Computed values

MACE-MPA-0 (machine-learned potential) gives Co4NiPd (Amm2) a V/N of 11.8 Å³/atom.

In the lab, Li2S4SiSr (I-42m) shows a band gap of 3.94 eV (tetragonal). HSE06 hybrid DFT predicts that Li2S4SiSr (I-42m) has a calculated smallest direct band-gap energy Eg,dir of 3.78 eV and a calculated band gap with SOC of 3.78 eV.

r²SCAN+rVV10 gives Y6SnSe5 (C2/m) an Y 4d orbital occupancy per atom of 2.1, a Sn 5s orbital occupancy per atom of 1.3, an EF-referenced center of mass of the occupied Sn 5s partial DOS of -7.94 eV, a Sn 5p orbital occupancy per atom of 3.2, an EF-referenced center of mass of the occupied Sn 5p partial DOS of -2.14 eV and a Se 4p orbital occupancy per atom of 4.6.

r2SCAN meta-GGA gives F11SrTe2 (Ibam) a calculated V(∂Eg^dir/∂V) of 2.22 eV, a relative change in magnetic moment per unit volumetric strain, (dM/M)/(dV/V) of 0.08 and a bulk modulus of 34.3 GPa.

the bands' velocities (r²SCAN, with PBEsol's spin-orbit correction) predicts that GaRhTa (P-62m) has a ħω_p (r2SCAN, incl. any SOC correction) of 3.07 eV.

r²SCAN with HSE06 band edges gives a missing Zn atom in zinc oxysulfate (P21/m) (2e Wyckoff site, (x, y, z) = (0.37, 0.25, 0.26)) (remark: further charges may be stable) a PL band width W(300 K) for electron capture by the -1 state of 0.66 eV.

r²SCAN+U+rVV10 gives Bi2Cl3FeO7Se2 (P21/m) a Bi-projected mean phonon frequency of 85 1/cm, a Fe-projected mean phonon frequency of 246 1/cm, a Se-projected mean phonon frequency of 259 1/cm, a Cl-projected mean phonon frequency of 155 1/cm and an O-projected mean phonon frequency of 418 1/cm.

HSE06 + SOC predicts that B20 cobalt monosilicide (P213) has an intrinsic carrier concentration ni at T = 300 K of 1.1e+20 cm⁻³, an intrinsic carrier concentration ni at T = 600 K of 2.2e+20 cm⁻³ and an intrinsic carrier concentration ni at T = 900 K of 4e+20 cm⁻³.

r²SCAN+rVV10 predicts that Bi5La9O5 (P4/n) has a G of 32.9 GPa, a Young modulus of 85.1 GPa, a Poisson ratio of 0.30, a mass density of 7.56 g cm⁻³, a bulk modulus of 69.3 GPa and an A^U of 1.3.

Measurements on the interface of ZnTe with CdSe find a conduction band offset of 1.35 eV (ZnTe's edge is the higher, film). r²SCAN+rVV10 with HSE06 band edges gives F-43m CdSe(110) on F-43m ZnTe(110) a conduction-band offset (CdSe minus ZnTe) of -1.46 eV.

HSE06 hybrid DFT gives N in an interstitial position in amorphous TeO2 (averaged over sites) (remark: this method failed its lab check; a learned potential made the glass) a trap level Et − Ev (+1/-1) of 1.83 eV, a trap depth Ec − Et (+1/-1) of 2.09 eV, a trap level Et − Ev (-1/-3) of 1.90 eV, a trap depth Ec − Et (-1/-3) of 2.03 eV, a trap level Et − Ev (0/-3) of 1.89 eV and a trap depth Ec − Et (0/-3) of 2.04 eV.

r2SCAN meta-GGA predicts that PRh4Sn3 (Pm) (remark: metallic, and in good metals electrons carry most of the heat) has a K/G of 2.96, a longitudinal sound velocity of 4.57 km s⁻¹, a transverse wave speed cT of 2.21 km s⁻¹, an average acoustic velocity of 2.48 km s⁻¹, a Debye temperature (ΘD) of 285 K and a glass limit of κ_lat of 0.74 W/mK.